L11 PdAg in R-3m, No. 166
functional: r2SCAN
atomic volume: 16 Å3/atom

LaIr in P6₃/mmc, No. 194
functional: r2SCAN
atomic volume: 25 Å3/atom

Mo2SSeTe2 in P3m1
functional: BEEF-vdW
atomic volume: 24 Å3/atom

Na5BiO5 in C2/m
functional: PBEsol
atomic volume: 14 Å3/atom

In₂Ti₅O₁₂ in C2/m, No. 12
functional: revTPSS
atomic volume: 12 Å3/atom

Rh₃Se₂ in C2/c, No. 15
functional: r2SCAN
atomic volume: 16 Å3/atom

Pb3ZnSTe2Se in Pm
functional: LDA
atomic volume: 28 Å3/atom

Nb₂VMo₃ in P4/mmm, No. 123
functional: r2SCAN
atomic volume: 16 Å3/atom